Calculated properties

r²SCAN gives Sc12MgCo6 in Im-3 a convex hull distance ΔE_hull of 89 meV per atom, an E_coh per atom of 4.24 eV atom⁻¹, a density of states at the Fermi level of 0.92 per eV per atom, a bare electronic specific heat coefficient γ of 41.2 mJ/(mol K²) and a theoretical density of 4.13 g/cc.

r²SCAN gives intermetallic Cs2Hg5 in C2/m, monoclinic a convex hull distance ΔE_hull of 7 meV per atom, an E_coh per atom of 0.79 eV atom⁻¹, a density of states at the Fermi level of 0.42 per eV per atom, a bare electronic specific heat coefficient γ of 6.93 mJ/(mol K²), a theoretical density of 8.13 g/cc and a spin-orbit-corrected formation energy per atom of -0.272 eV atom⁻¹.

r²SCAN gives intermetallic MgPd14Au in Amm2, orthorhombic a convex hull distance ΔE_hull of 19 meV per atom, an E_coh per atom of 4.04 eV atom⁻¹, a density of states at the Fermi level of 1.09 per eV per atom, a bare electronic specific heat coefficient γ of 41.1 mJ/(mol K²), a theoretical density of 11.71 g/cc and a spin-orbit-corrected formation energy per atom of -0.129 eV atom⁻¹.

r2SCAN+rVV10 gives MgTi4Te8 (magnesium titanium telluride) in R-3m, rhombohedral a convex hull distance ΔE_hull of 48 meV per atom, an E_coh per atom of 4.02 eV atom⁻¹, a density of states at the Fermi level of 0.51 per eV per atom, a bare electronic specific heat coefficient γ of 15.7 mJ/(mol K²), a theoretical density of 5.72 g/cc and a spin-orbit-corrected formation energy per atom of -0.825 eV atom⁻¹.

r²SCAN predicts that LaCoRhP2 in I-4m2 has a convex hull distance ΔE_hull of 43 meV per atom, an E_coh per atom of 5.25 eV atom⁻¹, a density of states at the Fermi level of 0.49 per eV per atom, a bare electronic specific heat coefficient γ of 5.75 mJ/(mol K²) and a theoretical density of 7.04 g/cc.

r2SCAN+rVV10 gives Nb3Te2 (niobium telluride) in I4/mmm, tetragonal a convex hull distance ΔE_hull of 0.0 meV per atom, an E_coh per atom of 5.48 eV atom⁻¹, a density of states at the Fermi level of 0.51 per eV per atom, a bare electronic specific heat coefficient γ of 6.00 mJ/(mol K²), a theoretical density of 7.86 g/cc and a spin-orbit-corrected formation energy per atom of -0.415 eV atom⁻¹.

r²SCAN gives intermetallic HfTiPd14 in P4/mmm, tetragonal a convex hull distance ΔE_hull of 33 meV per atom, an E_coh per atom of 4.69 eV atom⁻¹, a density of states at the Fermi level of 0.87 per eV per atom, a bare electronic specific heat coefficient γ of 32.6 mJ/(mol K²), a theoretical density of 11.75 g/cc and a spin-orbit-corrected formation energy per atom of -0.411 eV atom⁻¹.

r2SCAN+rVV10 gives Hg2In2Cl3 (mercury indium chloride) in P-1, triclinic a convex hull distance ΔE_hull of 110 meV per atom, an E_coh per atom of 2.28 eV atom⁻¹, a density of states at the Fermi level of 0.27 per eV per atom, a bare electronic specific heat coefficient γ of 4.41 mJ/(mol K²), a theoretical density of 6.14 g/cc and a spin-orbit-corrected formation energy per atom of -0.742 eV atom⁻¹.

r²SCAN predicts that intermetallic Ca4Pt3Au in Pmm2, orthorhombic has a convex hull distance ΔE_hull of 10 meV per atom, an E_coh per atom of 4.54 eV atom⁻¹, a density of states at the Fermi level of 0.27 per eV per atom, a bare electronic specific heat coefficient γ of 5.04 mJ/(mol K²), a theoretical density of 8.39 g/cc and a spin-orbit-corrected formation energy per atom of -0.895 eV atom⁻¹.

r²SCAN gives intermetallic Tb3Rh3Ga8 in Immm, orthorhombic a convex hull distance ΔE_hull of 40 meV per atom, a density of states at the Fermi level of 0.51 per eV per atom, a bare electronic specific heat coefficient γ of 16.9 mJ/(mol K²) and a theoretical density of 8.93 g/cc.

r2SCAN+rVV10 gives Ba2CuAs3 in Fmmm a convex hull distance ΔE_hull of 57 meV per atom, an E_coh per atom of 3.88 eV atom⁻¹, a density of states at the Fermi level of 0.29 per eV per atom, a bare electronic specific heat coefficient γ of 4.08 mJ/(mol K²) and a theoretical density of 5.79 g/cc.

r²SCAN predicts that intermetallic Ir2Ga in Cmc21, orthorhombic has a convex hull distance ΔE_hull of 46 meV per atom, an E_coh per atom of 5.94 eV atom⁻¹, a density of states at the Fermi level of 0.79 per eV per atom, a bare electronic specific heat coefficient γ of 5.61 mJ/(mol K²), a theoretical density of 17.78 g/cc and a spin-orbit-corrected formation energy per atom of -0.236 eV atom⁻¹.

r²SCAN gives NbFe2Pd6 in C2/m a convex hull distance ΔE_hull of 35 meV per atom, an E_coh per atom of 4.73 eV atom⁻¹, a density of states at the Fermi level of 0.64 per eV per atom, a bare electronic specific heat coefficient γ of 13.50 mJ/(mol K²) and a theoretical density of 10.62 g/cc.

r²SCAN gives CrMn22C6 (chromium manganese carbide) in Fm-3m, cubic a convex hull distance ΔE_hull of 111 meV per atom, an E_coh per atom of 4.11 eV atom⁻¹, a density of states at the Fermi level of 0.53 per eV per atom, a bare electronic specific heat coefficient γ of 36.2 mJ/(mol K²) and a theoretical density of 7.27 g/cc.

r²SCAN gives Sr4CaTa3O12 (strontium calcium tantalum oxide) in Im-3m, cubic a convex hull distance ΔE_hull of 95 meV per atom, an E_coh per atom of 6.57 eV atom⁻¹, a density of states at the Fermi level of 0.25 per eV per atom, a bare electronic specific heat coefficient γ of 11.8 mJ/(mol K²), a theoretical density of 6.82 g/cc and a spin-orbit-corrected formation energy per atom of -3.208 eV atom⁻¹.

r²SCAN predicts that intermetallic La3Zn11 in Immm, orthorhombic has a convex hull distance ΔE_hull of 24 meV per atom, an E_coh per atom of 2.35 eV atom⁻¹, a density of states at the Fermi level of 0.49 per eV per atom, a bare electronic specific heat coefficient γ of 16.1 mJ/(mol K²) and a theoretical density of 6.99 g/cc.

r²SCAN predicts that intermetallic RuRhInSn in Pmmm, orthorhombic has a convex hull distance ΔE_hull of 84 meV per atom, an E_coh per atom of 4.61 eV atom⁻¹, a density of states at the Fermi level of 0.40 per eV per atom, a bare electronic specific heat coefficient γ of 3.72 mJ/(mol K²), a theoretical density of 11.02 g/cc and a spin-orbit-corrected formation energy per atom of -0.262 eV atom⁻¹.

r²SCAN gives intermetallic MgHf2Ni2 in P4/mbm, tetragonal a convex hull distance ΔE_hull of 27 meV per atom, an E_coh per atom of 5.12 eV atom⁻¹, a density of states at the Fermi level of 0.64 per eV per atom, a bare electronic specific heat coefficient γ of 7.55 mJ/(mol K²), a theoretical density of 9.94 g/cc and a spin-orbit-corrected formation energy per atom of -0.378 eV atom⁻¹.

r²SCAN gives intermetallic Mo3Mn in Cmmm, orthorhombic a convex hull distance ΔE_hull of 72 meV per atom, an E_coh per atom of 4.96 eV atom⁻¹, a density of states at the Fermi level of 0.79 per eV per atom, a bare electronic specific heat coefficient γ of 7.48 mJ/(mol K²) and a theoretical density of 9.41 g/cc.

r²SCAN predicts that V2B (vanadium boride) in I4/mcm, tetragonal has a convex hull distance ΔE_hull of 55 meV per atom, an E_coh per atom of 5.79 eV atom⁻¹, a density of states at the Fermi level of 0.58 per eV per atom, a bare electronic specific heat coefficient γ of 4.11 mJ/(mol K²) and a theoretical density of 6.00 g/cc.

r2SCAN+rVV10 gives K2ZrSnSe4 in P2/m a convex hull distance ΔE_hull of 1 meV per atom, an E_coh per atom of 4.07 eV atom⁻¹, a density of states at the Fermi level of 0.03 per eV per atom, a bare electronic specific heat coefficient γ of 0.64 mJ/(mol K²), a theoretical density of 4.51 g/cc and a spin-orbit-corrected formation energy per atom of -1.308 eV atom⁻¹.

r²SCAN gives Zr13In3 in Amm2 a convex hull distance ΔE_hull of 86 meV per atom, an E_coh per atom of 5.21 eV atom⁻¹, a density of states at the Fermi level of 1.01 per eV per atom, a bare electronic specific heat coefficient γ of 38.2 mJ/(mol K²) and a theoretical density of 6.96 g/cc.

r2SCAN+rVV10 gives intermetallic SrCa3Pt in Pmn21, orthorhombic a convex hull distance ΔE_hull of 41 meV per atom, an E_coh per atom of 3.39 eV atom⁻¹, a density of states at the Fermi level of 0.60 per eV per atom, a bare electronic specific heat coefficient γ of 7.10 mJ/(mol K²), a theoretical density of 3.53 g/cc and a spin-orbit-corrected formation energy per atom of -0.425 eV atom⁻¹.

r²SCAN predicts that TaNiIrAl in I-4m2 has a convex hull distance ΔE_hull of 55 meV per atom, an E_coh per atom of 6.48 eV atom⁻¹, a density of states at the Fermi level of 0.08 per eV per atom, a bare electronic specific heat coefficient γ of 0.76 mJ/(mol K²), a theoretical density of 13.36 g/cc and a spin-orbit-corrected formation energy per atom of -0.654 eV atom⁻¹.

r2SCAN+rVV10 gives AuSn4Sb5 in I4/mmm a convex hull distance ΔE_hull of 66 meV per atom, an E_coh per atom of 3.14 eV atom⁻¹, a density of states at the Fermi level of 0.52 per eV per atom, a bare electronic specific heat coefficient γ of 12.2 mJ/(mol K²), a theoretical density of 7.81 g/cc and a spin-orbit-corrected formation energy per atom of 0.022 eV atom⁻¹.

r²SCAN gives Cr2CoB2 (chromium cobalt boride) in Immm, orthorhombic a convex hull distance ΔE_hull of 71 meV per atom, an E_coh per atom of 5.08 eV atom⁻¹, a density of states at the Fermi level of 0.83 per eV per atom, a bare electronic specific heat coefficient γ of 9.85 mJ/(mol K²) and a theoretical density of 6.96 g/cc.

r²SCAN gives TlAgHgF6 (thallium silver mercury fluoride) in P42nm, tetragonal a convex hull distance ΔE_hull of 41 meV per atom, an E_coh per atom of 2.85 eV atom⁻¹, a density of states at the Fermi level of 0.08 per eV per atom, a bare electronic specific heat coefficient γ of 1.62 mJ/(mol K²), a theoretical density of 6.96 g/cc and a spin-orbit-corrected formation energy per atom of -1.638 eV atom⁻¹.

r²SCAN gives intermetallic RhZnIn in Cmcm, orthorhombic a convex hull distance ΔE_hull of 39 meV per atom, an E_coh per atom of 3.51 eV atom⁻¹, a density of states at the Fermi level of 0.45 per eV per atom, a bare electronic specific heat coefficient γ of 3.15 mJ/(mol K²) and a theoretical density of 9.42 g/cc.

r²SCAN gives intermetallic HfCrRuGa in F-43m, cubic a convex hull distance ΔE_hull of 41 meV per atom, an E_coh per atom of 5.23 eV atom⁻¹, a density of states at the Fermi level of 0.02 per eV per atom, a bare electronic specific heat coefficient γ of 0.20 mJ/(mol K²), a theoretical density of 10.85 g/cc and a spin-orbit-corrected formation energy per atom of -0.485 eV atom⁻¹.

r²SCAN predicts that Pt in I4/mmm, tetragonal has a convex hull distance ΔE_hull of 79 meV per atom, an E_coh per atom of 5.60 eV atom⁻¹, a density of states at the Fermi level of 0.98 per eV per atom, a bare electronic specific heat coefficient γ of 2.32 mJ/(mol K²), a theoretical density of 19.9 g/cc and a spin-orbit-corrected formation energy per atom of 0.092 eV atom⁻¹. Measurements on Pt (Fm-3m) find a cohesive energy of 5.85 eV per atom (298 K) and a Sommerfeld coefficient of 6.69 mJ/(mol K²) (low temperature). Measurements on Pt (fcc, Fm-3m) find a density of 21.4 g/cm³ (293 K).

r²SCAN predicts that intermetallic Pr3Ag4Sn4 in Immm, orthorhombic (remark: 4f levels left out) has a convex hull distance ΔE_hull of 0.0 meV per atom, a density of states at the Fermi level of 0.20 per eV per atom, a bare electronic specific heat coefficient γ of 5.3 mJ/(mol K²), a theoretical density of 8.14 g/cc and a spin-orbit-corrected formation energy per atom of -0.613 eV atom⁻¹.

r²SCAN gives Ni5PdSe8 (nickel palladium selenide) in F-43m, cubic a convex hull distance ΔE_hull of 13 meV per atom, an E_coh per atom of 3.75 eV atom⁻¹, a density of states at the Fermi level of 0.46 per eV per atom, a bare electronic specific heat coefficient γ of 15.0 mJ/(mol K²) and a theoretical density of 6.73 g/cc.